Q: What does r²SCAN give for a (100)-oriented surface of B3CrNi in Cmcm (B3CrNi-terminated, with B3CrNi beneath)?
A: The specific surface energy is 2.82 J/m^2.

Task: estimate the r²SCAN result for CaGaGe in Pnma.
Answer: Im ε_inter at ħω = 3 eV 20 and Im ε_inter at ħω = 5 eV 5.7

Q: What does r2SCAN+rVV10 give for As3Ba3Pd2 in Cmcm?
A: The 44 component of the elastic stiffness tensor in Voigt notation is 32.3 GPa, the 55 component of the elastic stiffness tensor in Voigt notation is 31.6 GPa and the 66 component of the elastic stiffness tensor in Voigt notation is 20.1 GPa.

Task: estimate the r²SCAN result for LaPt2Si in Cmcm.
Answer: 44 component of the elastic stiffness tensor in Voigt notation 50.0 GPa, 55 component of the elastic stiffness tensor in Voigt notation 15.8 GPa and 66 component of the elastic stiffness tensor in Voigt notation 29.2 GPa